DFT results

SrLa$_2$Mg (P4mm) by DFT (r2SCAN) → states at the Fermi level per eV per atom of its element (Sr 4d) 0.92, states at the Fermi level per eV per atom of its element (La 5d) 1.14, states at the Fermi level per eV per atom of its element (La 4f) 0.097